{"formula": "NiAs-type ScTe", "xc": "r2SCAN meta-GGA", "√⟨v_F²⟩ [10⁵ m/s]": 3.72, "plasma frequency along the a axis [eV]": 2.66, "plasma frequency along the b axis [eV]": 2.66, "Drude plasma frequency for E ∥ c [eV]": 3.80}
{"formula": "YZr3N4", "sg": "Pm-3m, cubic", "xc": "r2SCAN meta-GGA", "√⟨v_F²⟩ [10⁵ m/s]": 9.61, "plasma frequency along the a axis [eV]": 7.27, "plasma frequency along the b axis [eV]": 7.27, "Drude plasma frequency for E ∥ c [eV]": 7.27}